Computed values

formula & symmetry & case & method & result \\
\hline
rutile-type PdF2 & P42/mnm & - & r²SCAN & electron DOS effective mass 1.9 m0; CB effective density of states at 300 K 6.6e+19 cm^-3; energy of the next same-spin conduction band above the lowest conduction band 0.44 eV; effective mass of a hole (m*$_h$) 2.0 m0; hole DOS effective mass 6.1 m0; effective valence band density of states (300 K) 3.8e+20 cm^-3 \\
Fe$_5$Mn$_3$O$_{12}$ & P1, No. 1 & - & r²SCAN+U & first-neighbor distance r(Mn–O) 1.87 angstrom; first-neighbor distance r(Fe–O) 1.92 angstrom \\
HgAsP & C2, No. 5 & - & HSE06 & DOS near E$_F$ (about ±0.2 eV) 0.233 states/eV per atom \\
Au$_2$Pd$_6$Si & Amm2, No. 38 & - & r²SCAN & N(E$_F$) including spin-orbit coupling 0.38 per eV per atom \\
Zn$_2$AgCu & P4/mmm, No. 123 & neutral Cu vacancy (VCu) & r²SCAN & change in net spin moment caused by a single vacancy 0.00 μ_B \\
PdAuIn & R-3m & (11-20) surface, 4.4 Å film & GGA-PBEsol & surface energy 0.89 J/m^2 \\
AgLa$_3$GeS$_7$ & P6$_3$, No. 173 & - & r²SCAN & rms atomic displacement of silver per Cartesian direction at 0 K 0.044 angstrom; rms atomic displacement of lanthanum per Cartesian direction at 0 K 0.037 angstrom; rms atomic displacement of germanium per Cartesian direction at 0 K 0.040 angstrom; rms atomic displacement of sulfur per Cartesian direction at 0 K 0.052 angstrom \\
HfK$_2$Br$_6$ & C2/m, No. 12 & - & r²SCAN & ε$_∞$ (isotropic average) 3.134; directionally averaged long-wavelength refractive index 1.770 \\
Sc$_2$O$_2$S & P6$_3$/mmc, No. 194 & - & r²SCAN & phonon contribution to the Helmholtz free energy (T = 50 K) 62 meV per atom; phonon contribution to the Helmholtz free energy (T = 100 K) 61 meV per atom; phonon contribution to the Helmholtz free energy (T = 200 K) 54 meV per atom; phonon contribution to the Helmholtz free energy (T = 298 K) 39 meV per atom; phonon contribution to the Helmholtz free energy (T = 600 K) -44 meV per atom; phonon contribution to the Helmholtz free energy (T = 1000 K) -210 meV per atom \\
RhNbP$_2$ & Pnma, No. 62 & - & r²SCAN & elastic stiffness constant C$_{44}$ 140 GPa; elastic stiffness constant C$_{55}$ 68.0 GPa; elastic stiffness constant C$_{66}$ 116 GPa \\
GaHfCu$_2$(21$\bar{3}$0) & P6$_3$/mmc, No. 194 & - & r²SCAN & surface energy 2.02 J/m^2 \\
LiKO & Cmce, No. 64 & - & HSE06 & calculated band gap 4.12 eV \\